Simulation summary

Compound, Symmetry, System, Theory, Remark, Result
orthorhombic Co5In6, Immm, -, DFT (r2SCAN), -, magnetic moment 0.00 μ_B/atom
monoclinic TeSe2, C2, p-type carriers, HSE06 + SOC, -, maximum S²σ/τ at 300 K for abs(S) ≥ 100 μV/K 29 ×10¹⁰ W/(m K² s)
triclinic CoV5(PO4)6, P1, -, r2SCAN+U, -, shear modulus μ 40.0 GPa; modulus of elasticity in tension 110 GPa; ν 0.37; ρ 3.43 g/cm³; hydrostatic bulk modulus 134 GPa; universal elastic anisotropy (AU) 1.9
RuCu3, Cmmm, -, PET-MAD-S 1.6 (machine-learned potential), -, modulus of rigidity (Hill average) 70.88 GPa; VRH-averaged elastic modulus E 186.3 GPa; Poisson's ratio (Voigt–Reuss–Hill average) 0.314; vL (polycrystal) 5.137 km/s; polycrystalline transverse sound velocity 2.674 km/s; elastic-constant Debye temperature TD 386.8 K
monoclinic Au2CuAlTe4, C2, -, DFT-PBEsol, -, density of states N(E) averaged over approximately EF ± 0.4 eV 0.530 states/eV per atom; energy relative to the I-42m ordering 5.205 meV/atom
"ZnTe0.0625Se0.9375/ZnTe0.375S0.625 heterojunction, strained to GaAs (001)", -, -, HSE06 + SOC, -, CBO (ZnTe0.375S0.625 relative to ZnTe0.0625Se0.9375) 0.134 eV; VBO (ZnTe0.0625Se0.9375 relative to ZnTe0.375S0.625) -0.284 eV; calculated band gap of ZnTe0.0625Se0.9375 2.180 eV; calculated band gap of ZnTe0.375S0.625 2.030 eV
tetragonal BaIn3Al, I4mm, -, DFT (r2SCAN), -, Vzz at the Ba nucleus 3.06 ×10²¹ V/m²; EFG asymmetry (Ba) 0.00; absolute value of eQV_zz/h at the barium nucleus 17.4 MHz; maximum barium nuclear quadrupole resonance (NQR) frequency 8.72 MHz; Vzz at the Al nucleus -0.50 ×10²¹ V/m²; EFG asymmetry (Al) 0.00
"Zn0.625Cd0.375S0.3125Se0.6875/Zn0.8125Hg0.1875Se heterojunction, strained to GaAs (001)", -, -, HSE06 + SOC, -, CBO (Zn0.8125Hg0.1875Se relative to Zn0.625Cd0.375S0.3125Se0.6875) -0.107 eV; VBO (Zn0.625Cd0.375S0.3125Se0.6875 relative to Zn0.8125Hg0.1875Se) -0.257 eV; calculated band gap of Zn0.625Cd0.375S0.3125Se0.6875 2.023 eV; calculated band gap of Zn0.8125Hg0.1875Se 1.659 eV
SrYCuSe2S, Cmcm, -, DFT (r2SCAN), -, Sr-projected ⟨ωph⟩ 100 cm⁻¹; Y-projected ⟨ωph⟩ 147 cm⁻¹; Cu-projected ⟨ωph⟩ 112 cm⁻¹; Se-projected ⟨ωph⟩ 139 cm⁻¹; S-projected ⟨ωph⟩ 239 cm⁻¹
β-Ga2O3 (100)/Fe interface, -, -, r2SCAN with HSE06 band edges, this method failed its lab check, n-type Schottky barrier height 0.05 eV; p-type Schottky barrier height 4.14 eV
KMg2Cl5, Cmcm, -, DFT (r2SCAN), -, hole mass parallel to the c-axis 0.53 m_0; hole effective mass along [100] 35 m_0
tetragonal niobium arsenide, I4_1md, Cr as a dilute alloying solute, DFT (r2SCAN), it replaces Nb; with a chemical potential of -1.35 eV for the replaced atom, dissolution energy from the elemental solute 0.56 eV
L21 TiPd2Al, -, "(110) facet, slab thickness = 10.9 Å", HISS, doubtful: it includes the strain energy of another functional's geometry, surface energy 1.61 J/m^2
tetragonal CaTaIr, P4/nmm, -, DFT (r2SCAN), -, absorptive part ε2 of the interband dielectric function averaged from 800 to 2500 nm 13
monoclinic ZrVO4, P2_1/c, -, r2SCAN+U, -, stiffness matrix element C46 -45.9 GPa
tetragonal LaFe2C2, I4/mmm, -, hybrid DFT (HSE06), -, wavenumber of the lowest-lying optical phonon at the Brillouin zone centre (negative if imaginary) 104.4 cm⁻¹
tetragonal K2TlInTe4, I-42m, -, r2SCAN+rVV10, -, conduction-band density-of-states effective mass 0.25 m_0; Nc at 300 K 3.2e+18 cm^-3; energy separation to the next conduction band 2.17 eV; effective mass of holes 0.70 m_0; hole density-of-states effective mass 1.9 m_0; effective DOS Nv (T = 300 K) 6.7e+19 cm^-3
rhombohedral RbTmO2, R-3m, "O self-interstitial, Δμ at the growth limit of lowest defect ΔHf", r2SCAN with HSE06 band edges, -, formation energy ΔEf with the Fermi level at the center of the bandgap 2.27 eV
Ba2RhPd3Bi4, P-4m2, -, r2SCAN+rVV10, -, reflectivity for light of wavelength 450 nm 37 %; reflectivity for light of wavelength 550 nm 36 %; reflectivity for light of wavelength 633 nm 50 %; reflectivity for light of wavelength 650 nm 52 %
HgIrCl6, C2, "sheet, 1 layer", vdW-DF-cx, -, formation enthalpy -0.68 eV/atom
monoclinic CsTl2PuBr6, P2_1/c, -, r2SCAN+U, -, magnetic moment 0.50 μ_B/atom
monoclinic K3Sr(PO4)2, C2/m, -, DFT (r2SCAN), -, electron effective mass 32.00 m_0
rhombohedral Sn3GeC2Pb2, R3m, -, DFT-PBEsol, -, ρ 7.784 g/cm³; average nearest-neighbor distance 2.348 Å; unit cell dimension a 3.514 Å; lattice constant c 51.91 Å; mean separation ⟨d⟩ between germanium and its 4 closest neighbors 2.867 Å; mean separation ⟨d⟩ between carbon and its 4 closest neighbors 2.172 Å
Ti3SnO8, P2, -, DFT (r2SCAN), signs depend on the cell's orientation, lattice contribution to the linear electro-optic coefficient r41 6.41 pm/V; lattice contribution to the linear electro-optic coefficient r22 4.89 pm/V; lattice contribution to the linear electro-optic coefficient r63 3.65 pm/V; lattice contribution to the linear electro-optic coefficient r43 2.14 pm/V; lattice contribution to the linear electro-optic coefficient r12 2.12 pm/V; lattice contribution to the linear electro-optic coefficient r61 1.48 pm/V